Compound & Space group & System & Functional & Remark & Result \\
\hline
Al$_{5}$As$_{3}$S$_{3}$ & Pmm2, orthorhombic & Mn-for-Al substitution (Mn$_{Al}$), site multiplicity 2, Wyckoff letter h, frac. coords 0.5 0.18 0.5 & r²SCAN with HSE06 band edges & - & transition level ε(+/0) measured from the VBM 0.03 eV; transition level ε(+/0) measured down from the CBM 2.27 eV; transition level ε(0/-) measured from the VBM 0.79 eV; transition level ε(0/-) measured down from the CBM 1.51 eV \\
beta-Y2Si2O7 & C2/m & Mg on Y's site & DD-RSH-CAM & further charges may be stable & transition level ε(0/-) measured from the VBM 2.49 eV; transition level ε(0/-) measured down from the CBM 6.15 eV \\
hexagonal-diamond Ge & P63/mmc & interstitial H & r²SCAN with HSE06 band edges & further charges may be stable & transition level ε(+/-) measured from the VBM 0.08 eV; transition level ε(+/-) measured down from the CBM 0.31 eV \\
Mg$_{4}$SSe$_{2}$Te & P-4m2, tetragonal & Te monovacancy (V$_{Te}$) & DD-RSH-CAM & further charges may be stable & transition level ε(2+/0) measured from the VBM 1.83 eV; transition level ε(2+/0) measured down from the CBM 1.81 eV; transition level ε(0/-) measured from the VBM 2.95 eV; transition level ε(0/-) measured down from the CBM 0.69 eV; transition level ε(-/2-) measured from the VBM 3.62 eV; transition level ε(-/2-) measured down from the CBM 0.01 eV \\